Calculated properties

[r2SCAN meta-GGA] Sc6WO12 (R-3): cohesive energy with SOC = 7.02 eV per atom
[r2SCAN meta-GGA] Ag2BiO3 (Pnn2): NN Bi–O separation = 2.09 Å, NN Ag–O separation = 2.12 Å